First-principles data

1. C32H20Co2N2O8 (C2/m): r²SCAN+rVV10 mh* along [101] 7.0 m_e
2. La₂HAsO (I4̄m2, No. 119): DFT-r2SCAN in-plane (ab) hole effective mass 0.53 m_e, hole effective mass along the c axis 7.6 m_e
3. AlGeP (P3m1): DFT-r2SCAN in-plane (ab) hole effective mass 0.27 m_e, hole effective mass along the c axis 5.2 m_e
4. CuCdCl₄·4H₂O (P1̄, No. 2): r²SCAN+rVV10 hole effective mass along a 1.3 m_e
5. SrHPO₃·H₂O (P2₁/c, No. 14): r²SCAN+rVV10 hole effective mass at 6° from the c axis 5.1 m_e, hole effective mass along the b axis 8.8 m_e, effective hole mass along a direction tilted 6° from the normal to the b–c plane 31 m_e
6. Nd₄Si₂O₇S₃ (I4₁/amd, No. 141): DFT-r2SCAN in-plane (ab) hole effective mass 24 m_e, hole effective mass along the c axis 8.1 m_e
7. Li₄Ba₂SrAs₄ (lithium barium strontium arsenide) (Immm, No. 71): DFT-r2SCAN hole effective mass along the b axis 0.24 m_e, hole effective mass along a 0.36 m_e, hole effective mass along the c axis 3.4 m_e
8. CrBrCl (Cm, No. 8): r²SCAN+U+rVV10 hole effective mass mh* at 3° from [100] 2.9 m_e, hole effective mass along the b axis 6.8 m_e, m* of holes at 3° from the normal to (001) 26 m_e